Calculated properties

ZrAuAl2 in P4/mmm, #123 by DFT (r2SCAN) -> formation energy -0.60 eV/atom
ordered Sc0.8Al0.2N in P3m1, #156 by DFT (r2SCAN) -> formation energy -1.94 eV/atom